crystal; space group; theory; remark; result
nickel pyrovanadate; C2/c, monoclinic; GGA-PBEsol; not the ground state; unit-cell volume (Z = 4) 562.8 Å³
Cu2In3Bi2; C2/m, monoclinic; r²SCAN; -; "unit-cell volume 327.6 Å³; number of atoms in the cell 14"